DFT results

r2SCAN with the gap of HSE06, with independent particles gives rhenium tribromide (R-3m) a thin-film extinction coefficient (k) at λ = 193 nm of 1.08 and a Re(ñ) of the film at 193 nm of 1.85.
r2SCAN+rVV10, with independent particles predicts that SrIr2In2 (I4/mmm) has a thin-film extinction coefficient (k) at λ = 193 nm of 1.48 and a Re(ñ) of the film at 193 nm of 1.58.
r2SCAN, with independent particles predicts that Na2AuSn3 (P63/mmc) has a thin-film extinction coefficient (k) at λ = 193 nm of 1.76, a Re(ñ) of the film at 193 nm of 0.68 and a thickness giving an optical density (OD) of 3 at a wavelength of 193 nm of 66 nm.
r2SCAN, with independent particles gives Fe2Al13 (P-1) a thin-film extinction coefficient (k) at λ = 193 nm of 2.49 and a Re(ñ) of the film at 193 nm of 0.48.
r2SCAN+U with the gap of HSE06, with independent particles predicts that NiGaO3 (P-1) has a thin-film extinction coefficient (k) at λ = 193 nm of 0.95 and a Re(ñ) of the film at 193 nm of 1.56.
r2SCAN, with independent particles predicts that AcMn2O6 (P-31m) has a thin-film extinction coefficient (k) at λ = 193 nm of 1.20 and a Re(ñ) of the film at 193 nm of 1.28.
r2SCAN with the gap of HSE06, with independent particles predicts that α-Fe2O3 (R-3c) has a thin-film extinction coefficient (k) at λ = 193 nm of 1.51 and a Re(ñ) of the film at 193 nm of 1.76.
r2SCAN, with independent particles gives AgCr2Te4 (Fd-3m) a thin-film extinction coefficient (k) at λ = 193 nm of 1.44 and a Re(ñ) of the film at 193 nm of 1.63.